DFT results

compound, space group, theory, result, experimental value
CrCmS3, Pnma, r²SCAN, E_above_hull 0.0 meV atom⁻¹; atomisation energy per atom 4.89 eV/atom; theoretical density 7.01 g cm⁻³; M_tot 0.00 μB per formula unit; ΔH_f (incl. SOC) -1.645 eV/atom, -
Ba₃Np₂VO₉, "Cc, #9", r2SCAN+U, E_above_hull 65 meV atom⁻¹; theoretical density 7.75 g cm⁻³, -
C₁₃H₁₇BrN₂O, "P2₁, #4", r2SCAN+rVV10, E_above_hull 158 meV atom⁻¹; atomisation energy per atom 4.69 eV/atom; theoretical density 1.55 g cm⁻³, -
InAl₄S₇, "Pmn2₁, #31", r²SCAN, E_above_hull 69 meV atom⁻¹; atomisation energy per atom 4.21 eV/atom; theoretical density 2.55 g cm⁻³, -
Ir(SH)Se, P3m1, r2SCAN+rVV10, E_above_hull 31 meV atom⁻¹; atomisation energy per atom 4.25 eV/atom; theoretical density 7.69 g cm⁻³; ΔH_f (incl. SOC) -0.321 eV/atom, -
Cr(N2H5)2(SO4)2, P-1, r2SCAN+rVV10, E_above_hull 143 meV atom⁻¹; atomisation energy per atom 3.93 eV/atom; theoretical density 2.42 g cm⁻³, -
LiBaPuO₅, "C2/c, #15", r2SCAN+U, E_above_hull 46 meV atom⁻¹; theoretical density 6.11 g cm⁻³, -
Na₂Ti(OH)₆, "R-3, #148", r2SCAN+rVV10, E_above_hull 21 meV atom⁻¹; atomisation energy per atom 4.27 eV/atom; theoretical density 2.47 g cm⁻³, -
Mg₁₀Si₃O₁₄(OH)₄, "Pnnm, #58", r²SCAN, E_above_hull 19 meV atom⁻¹; atomisation energy per atom 5.32 eV/atom; theoretical density 3.31 g cm⁻³, density 3.327 g/cm³ (superhydrous phase B)
TlYIn₂Cl₆, "P2₁/c, #14", r2SCAN+rVV10, E_above_hull 37 meV atom⁻¹; atomisation energy per atom 3.71 eV/atom; theoretical density 4.06 g cm⁻³; ΔH_f (incl. SOC) -1.699 eV/atom, -
K2NaSbSe4, I-42m, r2SCAN+rVV10, E_above_hull 0.0 meV atom⁻¹; atomisation energy per atom 3.06 eV/atom; theoretical density 3.85 g cm⁻³; ΔH_f (incl. SOC) -0.986 eV/atom, -
Tl(NO₃)₂, "P1, #1", r²SCAN, E_above_hull 0.0 meV atom⁻¹; atomisation energy per atom 3.61 eV/atom; theoretical density 4.14 g cm⁻³; ΔH_f (incl. SOC) -0.401 eV/atom, -
KBa₂CrCl₈, "P-1, #2", r2SCAN+U+rVV10, E_above_hull 62 meV atom⁻¹; theoretical density 3.27 g cm⁻³, -
galena (PbS), -, r2SCAN+rVV10, E_above_hull 0.0 meV atom⁻¹; atomisation energy per atom 3.76 eV/atom; theoretical density 7.58 g cm⁻³; ΔH_f (incl. SOC) -0.551 eV/atom, "cohesive energy 574.2 kJ/mol (298 K), density 7.4 g/cm³ (galena), formation enthalpy -100 kJ/mol (298 K)"
SrAsSe₂F, "P4/nmm, #129", r2SCAN+rVV10, E_above_hull 58 meV atom⁻¹; atomisation energy per atom 4.03 eV/atom; theoretical density 5.16 g cm⁻³, -
Tl₂RaS₂, "R-3m, #166", r2SCAN+rVV10, E_above_hull 12 meV atom⁻¹; atomisation energy per atom 3.66 eV/atom; theoretical density 7.26 g cm⁻³; ΔH_f (incl. SOC) -1.110 eV/atom, -